Simulation summary

We ran DFT (PBE) on BaLaScO4 [Cmcm] and found that its unit cell volume is 444.6 Å³, its number of formula units Z is 4 and its volume per atom is 15.88 Å³. When Ga3 O1 Ti5 [P6₃/mcm] is calculated with r2SCAN meta-GGA, the unit cell volume is 259.6 Å³ and the number of atoms in the cell is 18. We ran PET-MAD-S 1.6 (machine-learned potential) on Cs1 Te2 Y1 [P6₃/mmc] and found that its unit cell volume (Z = 2) is 316.1 Å³. We ran r2SCAN meta-GGA on NbVO5 [P-1] and found that its unit cell volume (14 atoms) is 182.6 Å³. When Ir5 Li3 Ni1 Zn1 [Cm] is calculated with r2SCAN meta-GGA, the unit cell volume (Z = 2) is 264.0 Å³. When B2 Mo1 V1 [Pm] is calculated with DFT (PBEsol), the unit cell volume (4 atoms) is 38.21 Å³ and the volume per atom is 9.552 Å³. When Ag1 I2 Tl1 [P4/mmm] is calculated with DFT-LDA, the unit cell volume (Z = 1) is 116.5 Å³. We ran PET-OMAD-S+D3(BJ) (machine-learned potential) on As1 Br3 Zn3 [Pm] and found that its unit cell volume (7 atoms) is 178.2 Å³ and its volume per atom is 25.46 Å³. We ran DFT (PBE) on B2 C4 La1 [Cmmm] and found that its unit cell volume is 162.0 Å³ and its number of atoms in the cell is 14. When Mo2Co3Pd3 [Pmmm] is calculated with DFT (PBEsol), the unit cell volume is 103.6 Å³ and the number of formula units Z is 1. We ran r²SCAN+D3(BJ) on HfPd3 [R-3m] and found that its unit cell volume (hexagonal axes, Z = 9) is 559.6 Å³ and its volume per atom is 15.55 Å³. We ran DFT (PBEsol) on O4 Si1 Sn1 [I4̄] and found that its unit cell volume (12 atoms) is 214.4 Å³. When Cd1 Hg3 Se3 Te1 [Cm] is calculated with r²SCANh, the unit cell volume is 489.8 Å³ and the number of atoms in the cell is 16. We ran r2SCAN meta-GGA on Au1 Cr1 Pt2 [P4/mmm] and found that its unit cell volume (Z = 1) is 61.80 Å³. We ran r2SCAN meta-GGA on Rh2 Si1 V1 [I4/mmm] and found that its unit cell volume (Z = 2) is 104.9 Å³ and its volume per atom is 13.11 Å³. We ran MACE-MPA-0 (machine-learned potential) on O4 Si1 Ti1 [P2] and found that its unit cell volume (Z = 3) is 290.4 Å³ and its volume per atom is 16.13 Å³.